DFT results

Compound	Space group	Theory	States at the Fermi level [per eV per atom]
Mg8PdAu2	Immm	r²SCAN	0.32
La8Co3Ag2	P2/m	r²SCAN	0.86
MnPt5	Cmmm	r²SCAN	0.77
Y5Zn2Sb	I4/mcm	r²SCAN	0.62
La5AuGe3	P-62m	r²SCAN	0.49
Fe6Ni5Pd	Cmmm	r²SCAN	0.60
Nb3PdC	Cmcm	r²SCAN	0.75
Y5Al	P4/mmm	r²SCAN	0.76
CuAg2Zn3	Cmmm	r²SCAN	0.22
Sr3Zn3Al2	Cmcm	r²SCAN	0.49
CaY2In9	P4/mmm	r²SCAN	0.47
Y2Ni2Au	P4/mbm	r²SCAN	0.73
Ir2SnP	P21/c	r²SCAN	0.027
Y3Mg3Pt2Al	P-62m	r²SCAN	0.74
γ-Co2Zn11	-	r²SCAN	0.26
ZrTiPt6	P63/mmc	r²SCAN	0.13
Ag2BiTeO6	R-3	r²SCAN	0.44
CaAl3Si	I4mm	r²SCAN	0.44
DyNiGa4	Cmcm	r²SCAN	0.30
Zr2Ni3Ir3	Pmmm	r²SCAN	0.47
Nb12P7	P-6	r²SCAN	0.32
Ti6Ni2N	C2/m	r²SCAN	0.80
YScSb2	Pmmn	r²SCAN+rVV10	0.14
Mo4P3	Pnma	r²SCAN	0.51
La6Ir2AuTe3	C2/m	r²SCAN+rVV10	0.70
Rh3AgZn4	P4/mmm	r²SCAN	0.36
ZrCrB	P4/nmm	r²SCAN	0.58
Nb2V4Si3C3	C2/c	r²SCAN	0.57
HoAu2In	Fm-3m	r²SCAN	0.38
Pd3Cu	Imm2	r²SCAN	1.05
Cr2CoIr	I4/mmm	r²SCAN	1.00
CrTeSe	P3m1	r²SCAN+rVV10	0.43